Computed values

(11-20)-oriented SrNi2F6 surface [P-31m], outermost layer 2 F, subsurface F by r²SCAN+U -> outward shift δz of outer F atoms with respect to mid-slab -0.13 angstrom
Si2N2O, C migration by the vacancy mechanism, orthorhombic, on N's site, paired with a vacancy of N, charge 0 by RPA+ on r²SCAN's orbitals (remark: this method missed its lab check) -> energy barrier to migration along [0 0 1] 5.61 eV
YRh2Ga [R-3m] by DFT-r2SCAN -> Vzz at the Rh nucleus -9.95 ×10²¹ V/m², EFG asymmetry parameter η at the Rh site 0.53
Na2CdSnS4 [C2] by r²SCANh -> formation enthalpy -0.97 eV per atom
BiSbTe4 [Cm] by DFT-HSE06 -> theoretical Eg 0.61 eV
YCr2C2 [Fddd] by DFT-r2SCAN -> unscreened free-carrier plasma energy ħω_p 2.09 eV, minimum unscreened plasma energy over polarizations 1.77 eV, lowest plasmon frequency 9.92 eV, absorptance averaged over the solar spectrum in the opaque limit 49 %, luminous transmittance T_lum for a 10 nm thin film 31 %, hyperbolic bandwidth 0.00 eV
LiBr·H2O [Cmcm] by DFT-r2SCAN -> √⟨u_a²⟩ of H at 298 K 0.180 angstrom, b-axis RMS displacement of H at 298 K 0.220 angstrom, r.m.s. amplitude of thermal vibration of H along the c-axis at T = 298 K 0.206 angstrom, √⟨u_a²⟩ of Br at 298 K 0.133 angstrom, b-axis RMS displacement of Br at 298 K 0.143 angstrom, r.m.s. amplitude of thermal vibration of Br along the c-axis at T = 298 K 0.136 angstrom
a-ZrO2, Co in an interstitial position by DFT-HSE06 (remark: this method failed its lab check; a learned potential made the glass) -> standard deviation of the thermodynamic transition level ε(+3/+2) with respect to the VBM, over sites 0.33 eV, standard deviation of the thermodynamic transition level ε(+2/+1) with respect to the VBM, over sites 0.19 eV, standard deviation of the thermodynamic transition level ε(+1/0) with respect to the VBM, over sites 0.26 eV
In4Sn3PbTe4 [Pm], in the In4PbGe3Te4 lattice by rVV10 -> theoretical Eg 0.00 eV
BaCaMgTe3 [Cmcm] by HSE06 with spin–orbit coupling -> Seebeck coefficient along a at zero doping and T = 900 K -644 uV/K, Seebeck tensor component Sbb at 900 K without doping -494 uV/K, thermopower S (undoped, c direction, 900 K) 86 uV/K
HfNiRhPt [Pmmm] by r²SCAN with spin–orbit coupling -> spin magnetization 0.13 T
2D heterostructure MgAl2Se4/WSi2N4 by r²SCAN+rVV10 with HSE06 band edges (remark: this method failed a lab check: barrier for holes) -> valence band offset of WSi2N4 with respect to MgAl2Se4 -0.340 eV
RbPt3AlO8 [Cm] by DFT-HSE06 -> theoretical smallest valence-to-conduction band separation at the same k-point 3.00 eV, bandgap calculated with spin–orbit coupling (SOC) 2.91 eV, theoretical smallest same-k valence-to-conduction gap with SOC 3.05 eV
Sn2VF6 [C2/c] by r²SCAN+U -> formation enthalpy -2.54 eV per atom
(110)-oriented TcSi surface [Pm-3m] by DFT-r2SCAN -> surface energy σ 1.89 J/m2
amorphous Zr62Si38 by DFT-r2SCAN (remark: a learned potential made the glass) -> mass per unit volume 5.69 g/cm^3
Sc3MgN [Cm] by DFT-r2SCAN -> ρλ product along the least favorable axis 119 ×10⁻¹⁶ Ω m², current spin polarisation P -19 %
crystalline YZrN2/a-ZrO2 stack, with 7 O/nm² at the interface by DFT-r2SCAN (remark: a learned potential made the glass; this method failed its lab check) -> EWF 3.560 eV
Cd3MoN4 [Pmn21] by DFT-PBEsol -> formation enthalpy 0.04 eV per atom
La2AuGa7 [P-4m2] by DFT-r2SCAN -> nearest-neighbour spacing d(Ga–Ga) 2.47 angstrom, nearest-neighbour Au–Ga distance 2.60 angstrom, nearest-neighbour La–Ga distance 3.34 angstrom
K2NaIrCl6 [I4/m] by r²SCAN+rVV10 -> in-plane (ab) electron effective mass 1.4 mₑ, electron effective mass along c 0.78 mₑ
RbNaZnS2 [C2/c] by DFT-HSE06 -> theoretical Eg 3.52 eV
(012)-oriented CsAuTe surface [Pmma], outermost layer Te, subsurface Cs by r²SCAN+rVV10 -> surface energy σ 0.28 J/m2
NaLi2(NH)(NH2) [Pm] by DFT-HSE06 -> theoretical smallest valence-to-conduction band separation at the same k-point 2.76 eV, bandgap calculated with spin–orbit coupling (SOC) 2.50 eV
Li4Ni5O10 [P-1] by r²SCAN+U -> nearest-neighbour Ni–O distance 1.86 angstrom, nearest-neighbour Li–O distance 2.01 angstrom
TlCaGeBr5 [C2/c] by r²SCAN+rVV10 -> ⟨V_Bader⟩(Tl) 32.9 Å^3, ⟨V_Bader⟩(Ca) 14.0 Å^3, ⟨V_Bader⟩(Ge) 20.2 Å^3, ⟨V_Bader⟩(Br) 39.0 Å^3
BiSb3Te6 [Cm] by r²SCAN+rVV10 -> bulk/shear modulus ratio 1.56, longitudinal acoustic velocity 2.91 km/s, vt 1.71 km/s, Debye-averaged speed of sound 1.90 km/s, T_Debye 175 K, theoretical minimum κL 0.34 W/(m K)
NaOCN [R3m] by r²SCAN with spin–orbit coupling -> spin-orbit-induced spin splitting in the valence band 0.00 meV, SOC-induced conduction-band spin splitting 0.00 meV
LaCmZr2O7 [Imma] by DFT-r2SCAN -> Cm spin moment magnitude (with SOC) 6.18 μ_B
(100)-oriented NaIO3 surface [Pnma], film thickness 12.8 Å by DFT (LDA) (remark: doubtful: it includes the strain energy of another functional's geometry) -> surface energy σ 0.52 J/m2
Cu3Ag3In2 [R-3m], -3% equibiaxial strain in (10-10) by DFT-PBEsol -> ⟨σ∥⟩ (tension positive) -5.071 GPa
SrLaNi10 [Pmmm] by DFT-r2SCAN -> V/N 14.1 Å3/atom